DFT results

Crystal & Space group & Theory & Remark & Net moment per formula unit [μB] \\
\hline
Fe2PCl & P4mm & rev-vdW-DF2 & another spin order may be lower & 4.25 \\
silver chromium diselenide (AgCrSe$_2$) & P6$_3$mc, #186 & DFT-r2SCAN & - & 0.00 \\
Tl$_2$Pb & P-3m1, #164 & DFT-r2SCAN & - & 0.00 \\
LaRh$_2$Sn$_4$ & Pnma, #62 & DFT-r2SCAN & - & 0.00 \\
Cs2KYBr6 & Fm-3m & r2SCAN+rVV10 & - & 0.00 \\
Ru$_2$Rh$_2$Co & Immm, #71 & DFT (LDA) & another spin order may be lower & 0.7 \\
Cd$_5$Se$_4$S & R3m, #160 & r2SCAN+rVV10 & - & 0.00 \\
Mo5GeB2 & I4/mcm & r2SCAN+rVV10 & - & 0.00 \\